KRbAg2O4 (Amm2) | r²SCAN+D4 | cell volume 311.8 Å³ | number of formula units Z 2 | volume per atom 19.49 Å³
lutetium orthoaluminate (Pm3̄m) | PBEsol | cell volume 48.76 Å³ | number of formula units Z 1